Sr$_{2}$Ta$_{2}$O$_{7}$ (010) (Cmcm) contacted by YSi$_{2}$ (001) (I4$_{1}$/amd) was studied in r2SCAN+rVV10 with HSE06 band edges (remark: this method failed a lab check: a barrier's change between two metals on one substrate), where its electron injection barrier equals 0.0830 eV and its hole injection barrier equals 4.27 eV.

Within MACE-MPA-0 (machine-learned potential), Sc$_{2}$MnAgC (space group P4/mmm) is found to have a heat of formation of -0.3 eV per atom.